Calculated properties

r2SCAN+rVV10 run on amorphous Si35Se65 (remark: a learned potential made the glass) finished: constant-volume specific heat (harmonic approximation, 500 K) = 0.389 J/(g K), constant-volume specific heat (harmonic approximation, 600 K) = 0.395 J/(g K)
r2SCAN+rVV10 run on a-ITZO (Zn:In:Sn = 41:38:21) (remark: a learned potential made the glass) finished: constant-volume specific heat (harmonic approximation, 500 K) = 0.463 J/(g K), constant-volume specific heat (harmonic approximation, 600 K) = 0.476 J/(g K)
r2SCAN+rVV10 run on amorphous As23Ge5Se72 (remark: a learned potential made the glass) finished: constant-volume specific heat (harmonic approximation, 500 K) = 0.315 J/(g K), constant-volume specific heat (harmonic approximation, 600 K) = 0.317 J/(g K)
r2SCAN+rVV10 run on amorphous hafnium magnesium niobium aluminum oxide (Mg/(Hf+Mg+Nb+Al) = 0.19, Nb/(Hf+Mg+Nb+Al) = 0.1, Al/(Hf+Mg+Nb+Al) = 0.07) (remark: a learned potential made the glass) finished: constant-volume specific heat (harmonic approximation, 100 K) = 0.132 J/(g K), constant-volume specific heat (harmonic approximation, 150 K) = 0.201 J/(g K), constant-volume specific heat (harmonic approximation, 200 K) = 0.257 J/(g K), constant-volume specific heat (harmonic approximation, 250 K) = 0.299 J/(g K), constant-volume specific heat (harmonic approximation, 300 K) = 0.330 J/(g K), constant-volume specific heat (harmonic approximation, 400 K) = 0.370 J/(g K)
r2SCAN+rVV10 run on amorphous tantalum lanthanum silicon titanium oxide (La/(Ta+La+Si+Ti) = 0.21, Si/(Ta+La+Si+Ti) = 0.18, Ti/(Ta+La+Si+Ti) = 0.08) (remark: a learned potential made the glass) finished: constant-volume specific heat (harmonic approximation, 100 K) = 0.148 J/(g K), constant-volume specific heat (harmonic approximation, 150 K) = 0.215 J/(g K), constant-volume specific heat (harmonic approximation, 200 K) = 0.267 J/(g K), constant-volume specific heat (harmonic approximation, 250 K) = 0.307 J/(g K), constant-volume specific heat (harmonic approximation, 300 K) = 0.337 J/(g K), constant-volume specific heat (harmonic approximation, 400 K) = 0.379 J/(g K)
r2SCAN+rVV10 run on a-Na2O-La2O3-B2O3 (49 mol% Na2O and 1 mol% La2O3, balance B2O3) (remark: a learned potential made the glass) finished: constant-volume specific heat (harmonic approximation, 100 K) = 0.463 J/(g K), constant-volume specific heat (harmonic approximation, 150 K) = 0.641 J/(g K), constant-volume specific heat (harmonic approximation, 200 K) = 0.770 J/(g K), constant-volume specific heat (harmonic approximation, 250 K) = 0.871 J/(g K), constant-volume specific heat (harmonic approximation, 300 K) = 0.954 J/(g K), constant-volume specific heat (harmonic approximation, 400 K) = 1.08 J/(g K)
r2SCAN+rVV10 run on a-SiCN (atomic ratio Si:C:N = 57:31:12, ρ = 2.736 g/cm³) (remark: a learned potential made the glass) finished: constant-volume specific heat (harmonic approximation, 100 K) = 0.188 J/(g K), constant-volume specific heat (harmonic approximation, 150 K) = 0.357 J/(g K), constant-volume specific heat (harmonic approximation, 200 K) = 0.509 J/(g K), constant-volume specific heat (harmonic approximation, 250 K) = 0.634 J/(g K), constant-volume specific heat (harmonic approximation, 300 K) = 0.735 J/(g K), constant-volume specific heat (harmonic approximation, 400 K) = 0.874 J/(g K)
r2SCAN+rVV10 run on a-HfYAlON (21.1 at.% Hf, 11.6 at.% Y, 8.7 at.% Al, 31.1 at.% O and 27.6 at.% N) (remark: a learned potential made the glass) finished: constant-volume specific heat (harmonic approximation, 500 K) = 0.375 J/(g K), constant-volume specific heat (harmonic approximation, 600 K) = 0.388 J/(g K)
r2SCAN+rVV10 run on a-SiMgBON (25.8 at.% Si, 9.7 at.% Mg, 6.8 at.% B, 30.6 at.% O and 27.2 at.% N) (remark: a learned potential made the glass) finished: constant-volume specific heat (harmonic approximation, 500 K) = 1.02 J/(g K), constant-volume specific heat (harmonic approximation, 600 K) = 1.09 J/(g K)
r2SCAN+rVV10 run on amorphous Ga34In33Zn33 oxide (remark: a learned potential made the glass) finished: constant-volume specific heat (harmonic approximation, 500 K) = 0.504 J/(g K), constant-volume specific heat (harmonic approximation, 600 K) = 0.519 J/(g K)
r2SCAN+rVV10 run on a-ZTO (Zn:Sn = 75:25) (remark: a learned potential made the glass) finished: constant-volume specific heat (harmonic approximation, 100 K) = 0.210 J/(g K), constant-volume specific heat (harmonic approximation, 150 K) = 0.299 J/(g K), constant-volume specific heat (harmonic approximation, 200 K) = 0.367 J/(g K), constant-volume specific heat (harmonic approximation, 250 K) = 0.416 J/(g K), constant-volume specific heat (harmonic approximation, 300 K) = 0.451 J/(g K), constant-volume specific heat (harmonic approximation, 400 K) = 0.494 J/(g K)
r2SCAN+rVV10 run on amorphous indium germanium tin zinc oxide (Ge/(In+Ge+Sn+Zn) = 0.22, Sn/(In+Ge+Sn+Zn) = 0.19, Zn/(In+Ge+Sn+Zn) = 0.13) (remark: a learned potential made the glass) finished: constant-volume specific heat (harmonic approximation, 100 K) = 0.175 J/(g K), constant-volume specific heat (harmonic approximation, 150 K) = 0.255 J/(g K), constant-volume specific heat (harmonic approximation, 200 K) = 0.318 J/(g K), constant-volume specific heat (harmonic approximation, 250 K) = 0.364 J/(g K), constant-volume specific heat (harmonic approximation, 300 K) = 0.398 J/(g K), constant-volume specific heat (harmonic approximation, 400 K) = 0.442 J/(g K)
r2SCAN+rVV10 run on amorphous silicon zinc oxide (Zn/(Si+Zn) = 0.14) (remark: a learned potential made the glass) finished: constant-volume specific heat (harmonic approximation, 100 K) = 0.263 J/(g K), constant-volume specific heat (harmonic approximation, 150 K) = 0.400 J/(g K), constant-volume specific heat (harmonic approximation, 200 K) = 0.513 J/(g K), constant-volume specific heat (harmonic approximation, 250 K) = 0.609 J/(g K), constant-volume specific heat (harmonic approximation, 300 K) = 0.689 J/(g K), constant-volume specific heat (harmonic approximation, 400 K) = 0.811 J/(g K)
r2SCAN+rVV10 run on amorphous aluminum magnesium zirconium oxide (Mg/(Al+Mg+Zr) = 0.14, Zr/(Al+Mg+Zr) = 0.06) (remark: a learned potential made the glass) finished: constant-volume specific heat (harmonic approximation, 100 K) = 0.223 J/(g K), constant-volume specific heat (harmonic approximation, 150 K) = 0.391 J/(g K), constant-volume specific heat (harmonic approximation, 200 K) = 0.538 J/(g K), constant-volume specific heat (harmonic approximation, 250 K) = 0.659 J/(g K), constant-volume specific heat (harmonic approximation, 300 K) = 0.753 J/(g K), constant-volume specific heat (harmonic approximation, 400 K) = 0.882 J/(g K)
r2SCAN meta-GGA run on amorphous Zr67W28Si5 (remark: a learned potential made the glass) finished: constant-volume specific heat (harmonic approximation, 100 K) = 0.157 J/(g K), constant-volume specific heat (harmonic approximation, 150 K) = 0.186 J/(g K), constant-volume specific heat (harmonic approximation, 200 K) = 0.199 J/(g K), constant-volume specific heat (harmonic approximation, 250 K) = 0.205 J/(g K), constant-volume specific heat (harmonic approximation, 300 K) = 0.209 J/(g K), constant-volume specific heat (harmonic approximation, 400 K) = 0.213 J/(g K)
r2SCAN+rVV10 run on amorphous silicon aluminum sodium oxide (Al/(Si+Al+Na) = 0.15, Na/(Si+Al+Na) = 0.08) (remark: a learned potential made the glass; the cells have voids) finished: constant-volume specific heat (harmonic approximation, 500 K) = 0.983 J/(g K), constant-volume specific heat (harmonic approximation, 600 K) = 1.05 J/(g K)
r2SCAN meta-GGA run on Ta–Ti–Ni amorphous alloy (48 at.% Ta, 31 at.% Ti and 21 at.% Ni) (remark: a learned potential made the glass) finished: constant-volume specific heat (harmonic approximation, 500 K) = 0.214 J/(g K), constant-volume specific heat (harmonic approximation, 600 K) = 0.216 J/(g K)
r2SCAN+rVV10 run on a-Ge–S (41 at.% Ge and 59 at.% S) (remark: a learned potential made the glass) finished: constant-volume specific heat (harmonic approximation, 500 K) = 0.492 J/(g K), constant-volume specific heat (harmonic approximation, 600 K) = 0.498 J/(g K)
r2SCAN+rVV10 run on amorphous Nb63Ta37 oxide (remark: a learned potential made the glass) finished: constant-volume specific heat (harmonic approximation, 100 K) = 0.168 J/(g K), constant-volume specific heat (harmonic approximation, 150 K) = 0.248 J/(g K), constant-volume specific heat (harmonic approximation, 200 K) = 0.309 J/(g K), constant-volume specific heat (harmonic approximation, 250 K) = 0.355 J/(g K), constant-volume specific heat (harmonic approximation, 300 K) = 0.390 J/(g K), constant-volume specific heat (harmonic approximation, 400 K) = 0.436 J/(g K)
r2SCAN+rVV10 run on a-Ge–Sb–Se (44 at.% Ge, 19 at.% Sb and 37 at.% Se) (remark: a learned potential made the glass) finished: constant-volume specific heat (harmonic approximation, 500 K) = 0.291 J/(g K), constant-volume specific heat (harmonic approximation, 600 K) = 0.292 J/(g K)
r2SCAN+rVV10 run on amorphous Si57Al16Mg16Sr11 oxide (remark: a learned potential made the glass) finished: constant-volume specific heat (harmonic approximation, 500 K) = 0.894 J/(g K), constant-volume specific heat (harmonic approximation, 600 K) = 0.946 J/(g K)
r2SCAN+rVV10 run on a-HfAlSiON (34.9 at.% Hf, 1.9 at.% Al, 1.9 at.% Si, 30.6 at.% O and 30.6 at.% N) (remark: a learned potential made the glass) finished: constant-volume specific heat (harmonic approximation, 100 K) = 0.110 J/(g K), constant-volume specific heat (harmonic approximation, 150 K) = 0.159 J/(g K), constant-volume specific heat (harmonic approximation, 200 K) = 0.200 J/(g K), constant-volume specific heat (harmonic approximation, 250 K) = 0.231 J/(g K), constant-volume specific heat (harmonic approximation, 300 K) = 0.255 J/(g K), constant-volume specific heat (harmonic approximation, 400 K) = 0.286 J/(g K)
r2SCAN+rVV10 run on amorphous tin gallium zinc oxide (Ga/(Sn+Ga+Zn) = 0.33, Zn/(Sn+Ga+Zn) = 0.1) (remark: a learned potential made the glass) finished: constant-volume specific heat (harmonic approximation, 500 K) = 0.486 J/(g K), constant-volume specific heat (harmonic approximation, 600 K) = 0.502 J/(g K)
r2SCAN+rVV10 run on amorphous boron magnesium aluminum silicon oxide (Mg/(B+Mg+Al+Si) = 0.19, Al/(B+Mg+Al+Si) = 0.18, Si/(B+Mg+Al+Si) = 0.06) (remark: a learned potential made the glass) finished: constant-volume specific heat (harmonic approximation, 100 K) = 0.304 J/(g K), constant-volume specific heat (harmonic approximation, 150 K) = 0.477 J/(g K), constant-volume specific heat (harmonic approximation, 200 K) = 0.626 J/(g K), constant-volume specific heat (harmonic approximation, 250 K) = 0.753 J/(g K), constant-volume specific heat (harmonic approximation, 300 K) = 0.860 J/(g K), constant-volume specific heat (harmonic approximation, 400 K) = 1.03 J/(g K)